Calculated properties

amorphous O0.6La0.4, As_La defect by HSE06 (remark: this method failed its lab check; a learned potential made the glass) -> standard deviation over sites of the transition level above valence band (+2/+1) 0.12 eV, standard deviation over sites of the transition level above valence band (+1/0) 0.33 eV, standard deviation over sites of the transition level above valence band (0/-1) 0.14 eV, standard deviation over sites of the transition level above valence band (+2/0) 0.15 eV
Nb2RhSi2 (space group #12) by r2SCAN -> energy of formation -0.76 eV/atom
YFe2Ga2C (space group #123) by r2SCAN -> energy of formation -0.23 eV/atom
NbMoSe4 (space group #6) by HSE06+D3(BJ) -> volume 19.3 Å³/atom
CsAcSe2 (space group R-3m) by r2SCAN+rVV10 -> band centre from the valence band top (filled shells, Se 4p) -0.83 eV
CdSnSbP (space group Cc), at 300 K by r2SCAN+rVV10 -> frequency below which heat is carried in 100 nm grains (50%) 45 cm-1, frequency below which heat is carried in 100 nm grains (90%) 99 cm-1
AgAlO2 (space group P63/mmc), electrons by r2SCAN with spin–orbit coupling -> Seebeck coefficient at 900 K (doping 1e+18 per cm³) -588 μV/K, Seebeck coefficient at 900 K (doping 1e+19 per cm³) -391 μV/K, Seebeck coefficient at 900 K (doping 1e+20 per cm³) -202 μV/K
ZrTiTe3 (space group #2) by AM05 -> density of states within about 0.4 eV of the Fermi level 0.717 states/eV per atom
Pb4SnS5 (space group #12) by PBE0-1/3+SOC (remark: doubtful: differences from other cells or methods may come from unequal k-meshes, smearings or other settings) -> computed smallest direct gap 1.055 eV
AgIn4GaSe8 (space group #111) by r2SCAN+rVV10 -> energy above hull 11 meV/atom, cohesive energy 3.37 eV/atom, density 5.44 g/cm³
Nb2Cr2C3 (space group #12) by r2SCAN -> largest atomic moment 1.20 μB, magnetisation 0.00 T, size of the spin polarisation at Fermi level 0.00 %, lead of parallel spins over the best other order -45 meV per magnetic atom
Ca2ZnHfS5 (space group #36) by r2SCAN -> bulk over shear modulus 1.55, longitudinal sound speed 4.55 km/s, transverse sound speed 2.68 km/s, mean sound speed 2.97 km/s, Debye temperature 318 K, minimum lattice thermal conductivity 0.71 W/(m K)
Y3Co3Al (space group #63) by r2SCAN -> magnetisation 0.23 T, spin polarisation at Fermi level 7 %
BeZnGe2As4 (space group #82), valence-band holes by HSE06 with spin–orbit coupling -> highest power factor over relaxation time (300 K) 7.5 ×10¹⁰ W/(m K² s), highest power factor over relaxation time (600 K) 28 ×10¹⁰ W/(m K² s), highest power factor over relaxation time (900 K) 58 ×10¹⁰ W/(m K² s)
GdTa4O12 (space group #6) by r2SCAN -> bulk modulus 115 GPa
Ni2PdZn3 (space group P4/mmm) by MACE-MPA-0 (machine-learned potential) -> lowest optical phonon at the zone centre (negative if imaginary) 102.2 cm⁻¹
Ni5CuAl4 (space group #123) by r2SCAN -> resistivity times mean free path along worst axis 15.0 ×10⁻¹⁶ Ω m²
Nb6CuTe (space group #200) by r2SCAN -> volume 17.5 Å³/atom
TaNbGe2As2 (space group #99) by r2SCAN -> states at the Fermi level per eV per atom of its element (Ta 5d) 0.49, states at the Fermi level per eV per atom of its element (Nb 4d) 0.60, states at the Fermi level per eV per atom of its element (Ge 4s) 0.016, states at the Fermi level per eV per atom of its element (Ge 4p) 0.093, states at the Fermi level per eV per atom of its element (As 4s) 0.012, states at the Fermi level per eV per atom of its element (As 4p) 0.17
ordered MoAs0.5P1.5 (space group #8) by r2SCAN -> unscreened plasma energy of free electrons 2.11 eV, least unscreened plasma energy over polarisations 1.83 eV, lowest plasmon 22.04 eV, interband onset 0.51 eV, sunlight absorbed by an opaque piece 53 %, daylight through a 10 nm film 21 %
BaThBr6 (space group #51) by r2SCAN+rVV10 -> layer electron affinity 3.97 eV, layer thickness between outermost nuclei 9.49 Å, layer spacing in the crystal 11.58 Å, shortest contact between layers 3.55 Å
Mg2Ga2S5 (space group P-3m1), holes by HSE06 with spin–orbit coupling -> Seebeck coefficient at 300 K (doping 1e+18 per cm³) 614 μV/K, Seebeck coefficient at 300 K (doping 1e+19 per cm³) 418 μV/K, Seebeck coefficient at 300 K (doping 1e+20 per cm³) 239 μV/K, Seebeck coefficient at 300 K (doping 1e+21 per cm³) 65 μV/K
aluminum nitride, Ti_Al–S_N complex by r2SCAN -> transition level above valence band (+2/+1) 2.22 eV, transition level above valence band (+1/0) 3.47 eV
C8H15FN6O4S (space group #2) by r2SCAN+rVV10 -> field gradient Vzz (S) -19.8 ×10²¹ V/m², field gradient's asymmetry (S) 0.27, quadrupole coupling size (S) 33.3 MHz, highest NQR line (S) 16.8 MHz, field gradient Vzz (F) 28.6 ×10²¹ V/m², field gradient's asymmetry (F) 0.06